DFT results

We ran DFT (PBE) on calcite-type InBO3 (space group R-3c) and found that its volume of the conventional unit cell (hexagonal axes, Z = 6) is 326.1 Å³.
We ran PBEsol+D3(BJ) on spinel cadmium indate and found that its volume of the unit cell (56 atoms) is 779.4 Å³.
We ran DFT (PBEsol) on tetragonal thallium monosulfide (space group No. 140) and found that its cell volume V (16 atoms) is 405.1 Å³ and its volume per atom is 25.32 Å³.
We ran OFR2 on V₂Os (space group No. 164) and found that its unit cell volume (3 atoms) is 39.78 Å³.